compound  symmetry  theory  calculated lowest direct band-gap energy E_dir [eV]
monoclinic In5AlGa2PAs7  Pm  GW (G₀W₀@HSE06)  0.874